Crystal & Space group & Case & measured & Method & Remark & Result \\
\hline
KMnFeCl$_6$ & #149 & - & - & r²SCAN+U+rVV10 & - & 3p-projected electron count per Cl site in the occupied bands 5.6; DOS-weighted average of E − E$_{VBM}$ over occupied Cl 3p states -2.32 eV \\
orthorhombic CuTi$_{2}$B$_{2}$ & Cmmm, #65 & - & - & r2SCAN & - & elastic stiffness constant C$_{44}$ 162 GPa; elastic stiffness constant C$_{55}$ 217 GPa; elastic stiffness constant C$_{66}$ 134 GPa \\
L12 FePt$_3$ & - & - & FePt3 (disordered, Fm-3m): saturation moment per atom = 1 μB (disordered by plastic deformation, 24.9 at.% Fe) & HSE06 & not the ground state & net magnetic moment μ 1.33 μ_B/atom \\
La$_2$CuAuZn$_4$Sn$_2$ & #38 & - & - & HSE06 & - & E$_{form}$ -0.53 eV atom⁻¹ \\
Cs$_2$MoS$_4$ & #62 & - & - & r²SCAN+rVV10 & - & CBM effective mass 1.60 m0 \\
non-crystalline Al$_{25}$Si$_{12.5}$O$_{62.5}$ (at.%) & - & F interstitial defect (F$_\text{i}$), site-averaged, E$_F$ at the VBM, chemical potential referenced to molecular F$_2$ & - & HSE06 & this method failed its lab check; a learned potential made the glass; HSE06 spreads holes too much in silica; the carrier often lies away from the defect & formation energy of the defect with charge 0 -1.01 eV \\
Mn$_5$Sb & #65 & - & - & r2SCAN & - & magnetisation μ$_{0M}$ 0.38 T; DOS spin polarization at E$_F$ -24 % \\
Cs$_3$IO$_5$ & #63 & O self-interstitial (O$_\text{i}$) & - & r²SCAN with HSE06 band edges & - & number of singly occupied orbitals in the +1 charge state 1; number of singly occupied orbitals in the 0 charge state 0.00; number of singly occupied orbitals in the -1 charge state 1; number of singly occupied orbitals in the -2 charge state 0.00 \\
Na$_3$In$_3$RuO$_8$ & #166 & - & - & r²SCAN shifted to the HSE06 gap & - & long-wavelength limit of the optical refractive index n$_∞$ 1.94; electronic part of the relative permittivity (ε$_{el}$) 3.76; optical constant n at 589 nm 2.00; static electronic birefringence 0.189; birefringence at 589 nm 0.224; direct optical absorption onset E$_{onset}$ at 1 μm⁻¹ 2.83 eV \\
Sb in place of Si at the interface of SiO2 on Si(111), graded model & - & 1.95×10¹⁴ per cm² & - & r2SCAN & a nearly equal site gives another shift; an idealized interface; this method failed its lab check & segregation energy from bulk Si 0.09 eV \\
NiPdPt$_2$O$_6$ & #65 & - & - & r²SCAN+U & - & CBM effective mass 1.90 m0 \\
Rb4(O2)3 & P1 & - & - & r2SCAN & - & average QTAIM charge of Rb 0.86 e; average QTAIM charge of O -0.57 e \\